DFT results

According to hybrid DFT (HSE06), Ce6PaO12 (space group R-3, No. 148) has a theoretical band gap in one spin channel of 5.33 eV.